intermetallic ZrMnRh2 [Fm-3m, cubic] by DFT-r2SCAN -> net magnetic moment 1.22 μB/atom